Calculated properties

With r2SCAN, we obtain for CaB2TeO6 (P-31c) a total spin moment of 0.00 μB per formula unit.

With HSE06, we obtain for beta-Mn-type Al₂Mo₃C a net moment of 0.00 μB/formula unit.

Calculations on AuAgF₄ (Immm) with r2SCAN yield a total magnetic moment of 0.00 μB per formula unit.

Calculations on RhTaSi (Pnma) with r²SCAN+rVV10 yield a net magnetic moment of 0.00 μB per formula unit.